Simulation summary

In2Ga2PSb3 [P3m1], -0.8% uniaxial strain along [0001] by HSE → volume 29.6 Å³/atom
27R-SiC [R3m] by r²SCAN → energy above hull 0.0 meV/atom, cohesive energy 6.44 eV/atom, density 3.22 g/cm³; vs experimental value: density 3.21 g/cm³ (27R); SiC (phase not stated): cohesive energy 6.15 eV per atom
AsISr2 [R-3m, #166] by the RPA on formation and cohesion (on r2SCAN's orbitals) → cohesive energy by the RPA 3.43 eV per atom
AgGeLa3Te7 [P6_3, #173] by r2SCAN+rVV10 → rms displacement along one axis at 0 K (Ag) 0.051 Å, rms displacement along one axis at 0 K (La) 0.039 Å, rms displacement along one axis at 0 K (Ge) 0.043 Å, rms displacement along one axis at 0 K (Te) 0.040 Å
GeTe [Pmmn, #59] by HSE → calculated least direct gap 0.51 eV, calculated band gap with spin-orbit coupling 0.46 eV, calculated least direct gap with spin-orbit coupling 0.47 eV; vs experimental value: GeTe (amorphous): optical gap 0.7 eV (298 K, Tauc gap)
AmN2O2Si2 [P1, #1] by r2SCAN shifted to the HSE06 gap → refractive index at long wavelengths 2.14, electronic permittivity 4.58, refractive index at 589 nm 2.49, birefringence at long wavelengths 0.332, birefringence at 589 nm 0.871, onset of direct absorption at 1 per μm 1.56 eV
CrN [P6_3/mmc, #194] by r²SCAN → interband ε2 (0.5 eV) 16, interband ε2 (0.75 eV) 15, interband ε2 (1 eV) 17, interband ε2 (1.25 eV) 15, interband ε2 (1.5 eV) 16, interband ε2 (2 eV) 14
LiNi2Si(110) surface [Fm-3m, #225], thickness t = 7.7 Å by optB88-vdW (remark: doubtful: it includes the strain energy of another functional's geometry) → surface energy 1.47 J/m2